First-principles data

* PSTi (#71): HSE06 hybrid DFT conventional cell volume 181.1 Å³, number of formula units Z 4